Calculated properties

CoGa₃ (100) on top of CdTe (110) by r2SCAN+rVV10 => shortest distance across 2.58 Å
MgAg (111) on top of CdBr₂ (0001) [4H polytype] by r2SCAN+rVV10 => shortest distance across 2.96 Å, interface dipole -0.0805 eV